Simulation summary

At the r²SCAN level, F1 S1 Sm1 in P4/nmm (300 K) shows a frequency below which heat is carried in 100 nm grains (50%) of 82 cm-1 and a frequency below which heat is carried in 100 nm grains (90%) of 233 cm-1.
According to r2SCAN+rVV10, Ba2BiInSe5 in Cmc21 (at 300 K) has a frequency below which heat is carried in 100 nm grains (50%) of 38 cm-1 and a frequency below which heat is carried in 100 nm grains (90%) of 98 cm-1.
At the r2SCAN+rVV10 level, Cd1 Cu2 Se3 Sn1 Te1 in Cm (300 K) shows a frequency below which heat is carried in 100 nm grains (50%) of 36 cm-1 and a frequency below which heat is carried in 100 nm grains (90%) of 86 cm-1.
At the r2SCAN+U level, perovskite TmVO₃ (300 K) shows a frequency below which heat is carried in 100 nm grains (50%) of 77 cm-1 and a frequency below which heat is carried in 100 nm grains (90%) of 321 cm-1.
According to r2SCAN+U, Cr2 Ga3 O12 Y3 in Ia3̄d (600 K) has a frequency below which heat is carried in 100 nm grains (50%) of 68 cm-1 and a frequency below which heat is carried in 100 nm grains (90%) of 193 cm-1.
According to r²SCAN, Dy3BeCrS7 in P63 (at 300 K) has a frequency below which heat is carried in 100 nm grains (50%) of 45 cm-1 and a frequency below which heat is carried in 100 nm grains (90%) of 183 cm-1.
According to r²SCAN, As1 Pd1 Y1 in Pnma (600 K) has a frequency below which heat is carried in 100 nm grains (50%) of 47 cm-1 and a frequency below which heat is carried in 100 nm grains (90%) of 148 cm-1.
At the r²SCAN level, Cu2 Mg1 Se4 Sn1 in P4̄2m (300 K) shows a frequency below which heat is carried in 100 nm grains (50%) of 46 cm-1 and a frequency below which heat is carried in 100 nm grains (90%) of 84 cm-1.